First-principles data

AlPt2MgSc (I-4m2, No. 119) by SevenNet-0 (machine-learned potential) → volume of the conventional unit cell 186.1 Å³, number of atoms in the cell 10, volume per atom 18.61 Å³
vanadium digermanide (P6222, No. 180) by DFT (LDA) → volume of the conventional unit cell (9 atoms) 124.6 Å³, volume per atom 13.85 Å³
NbCu3 (Pm-3m) by rSCAN → unit-cell volume 54.75 Å³, number of atoms in the cell 4
CuTa (P-6m2, No. 187) by MACE-MPA-0 (machine-learned potential) → volume of the unit cell 30.45 Å³, number of formula units Z 1
MnCoSeTe (P3m1) by DFT-PBE → unit cell volume 74.79 Å³, number of atoms in the cell 4
AlInAsSb (P2221, No. 17) by DFT (r2SCAN) → unit cell volume 229.8 Å³, number of formula units Z 2
TiLi2Ag2S4 (I-42m, No. 121) by DFT-PBEsol → conventional cell volume (18 atoms) 365.1 Å³
NbTiS4 (C2/m, No. 12) by DFT (r2SCAN) → cell volume V 527.6 Å³, number of formula units Z 4
sodium bismuth sulfide (R-3m, No. 166) by DFT (LDA) → volume of the unit cell (hexagonal axes) 275.5 Å³, number of formula units Z 3, volume per atom 22.96 Å³
CdTl4I6 (P4/mnc, No. 128) by r2SCAN+rVV10 → unit-cell volume 804.1 Å³, number of atoms in the cell 22
C30H18 (C2/c, No. 15) by HSE06+D3 → unit cell volume (192 atoms) 1985 Å³
ZnMg2N2 (I4/mmm, No. 139) by hybrid DFT (HSE06) → cell volume (10 atoms) 119.2 Å³
strontium carbide-II (C2/c, No. 15) by MACE-MPA-0+D3(BJ) (machine-learned potential) → cell volume 226.2 Å³, number of formula units Z 4
nickel chloride (P63mc, No. 186) by r2SCAN+rVV10 → unit cell volume (Z = 2) 117.9 Å³
tungsten triselenide (P-1, No. 2) by PET-OMAD-S (machine-learned potential) → volume of the unit cell (Z = 4) 353.2 Å³
RhCuAsO6 (Cc, No. 9) by r2SCAN+U → unit cell volume 371.2 Å³, number of formula units Z 4